Task: estimate the r2SCAN meta-GGA result for Mg3 Zn5 (Cmmm, No. 65).
Answer: unit cell volume 265.0 Å³, number of formula units Z 2 and volume per atom 16.56 Å³